Compound	Symmetry	System	Theory	Mean isomer shift δ with respect to CaSnO₃ or SnO₂ [mm/s]
Sn₃PtPd₁₂	P4/mmm	119Sn Mössbauer spectrum	r²SCAN	1.60
Sn₂Zn₂Ca	P4/nmm	119Sn Mössbauer spectrum	r²SCAN	2.00